Computed values

We ran r2SCAN+rVV10 on In2(BF4)F (Cm) and found that its dE_g/dP is 198 meV/GPa, its computed derivative of the band gap with respect to ln V is -5.56 eV, its computed slope of the minimum direct gap vs. ln(V/V_0) is -5.62 eV and its bulk modulus −V(∂P/∂V) is 28.1 GPa.

When C7H5N3O2 (P-1) is calculated with r2SCAN+rVV10, the dE_g/dP is -158 meV/GPa, the computed derivative of the band gap with respect to ln V is 1.97 eV, the computed slope of the minimum direct gap vs. ln(V/V_0) is 1.97 eV and the bulk modulus −V(∂P/∂V) is 12.5 GPa.

When La2MnO5 (P2_1/c) is calculated with r2SCAN+U, the dE_g/dP is -4.0 meV/GPa, the computed derivative of the band gap with respect to ln V is 0.50 eV, the computed slope of the minimum direct gap vs. ln(V/V_0) is 0.50 eV, the fractional change in magnetic moment per fractional change in volume is 0.32 and the bulk modulus −V(∂P/∂V) is 128 GPa.

We ran DFT-r2SCAN on CaH4P2O8 (P-1) and found that its dE_g/dP is 134 meV/GPa, its computed derivative of the band gap with respect to ln V is -2.58 eV, its computed slope of the minimum direct gap vs. ln(V/V_0) is -2.54 eV and its bulk modulus −V(∂P/∂V) is 19.3 GPa.

When SrCr3Ti4O12 (Im-3) is calculated with r2SCAN+U, the dE_g/dP is -2.4 meV/GPa, the computed derivative of the band gap with respect to ln V is 0.53 eV, the computed slope of the minimum direct gap vs. ln(V/V_0) is 0.46 eV, the fractional change in magnetic moment per fractional change in volume is 0.15 and the bulk modulus −V(∂P/∂V) is 218 GPa.

When C18H24CdN10O6 (P-1) is calculated with r2SCAN+rVV10, the dE_g/dP is -112 meV/GPa, the computed derivative of the band gap with respect to ln V is 1.84 eV, the computed slope of the minimum direct gap vs. ln(V/V_0) is 1.65 eV and the bulk modulus −V(∂P/∂V) is 16.4 GPa.

We ran DFT-r2SCAN on Bi2Cu2ZrO4S2 (I4/mmm) and found that its dE_g/dP is 31.7 meV/GPa, its computed derivative of the band gap with respect to ln V is -3.76 eV, its computed slope of the minimum direct gap vs. ln(V/V_0) is -6.02 eV and its bulk modulus −V(∂P/∂V) is 119 GPa.

We ran DFT-r2SCAN on LiSrAlF6 (P-31c) and found that its dE_g/dP is 89.3 meV/GPa, its computed derivative of the band gap with respect to ln V is -5.90 eV, its computed slope of the minimum direct gap vs. ln(V/V_0) is -5.91 eV and its bulk modulus −V(∂P/∂V) is 66.1 GPa.